Computed values

compound & symmetry & case & theory & result \\
\hline
AgPtF$_{6}$ & P$\bar{1}$ & - & r2SCAN and HSE06 & wavenumber of the highest-lying longitudinal polar phonon 643 cm-1 \\
zinc-blende iron mononitride & - & - & PBEsol & mass per unit volume 6.38 g/cm3; formation energy ΔE$_{cp}$ relative to the most competing phases -158 meV/atom; total DOS at the Fermi energy 0.62 per eV per atom \\
Sc$_{5}$Si$_{2}$Te$_{2}$ & Cmce & - & r2SCAN & Sc 3d partial density of states at the Fermi level per eV per Sc atom 0.92; Si 3p partial density of states at the Fermi level per eV per Si atom 0.090; Te 5s partial density of states at the Fermi level per eV per Te atom 0.008; Te 5p partial density of states at the Fermi level per eV per Te atom 0.048 \\
BaSr$_{2}$AlO$_{4}$F & I4/mcm & free holes & HSE06 + spin-orbit coupling & peak relaxation-time-normalized power factor at room temperature 16 ×10¹⁰ W/(m K² s); peak relaxation-time-normalized power factor at 600 K 30 ×10¹⁰ W/(m K² s); peak relaxation-time-normalized power factor at 900 K 34 ×10¹⁰ W/(m K² s) \\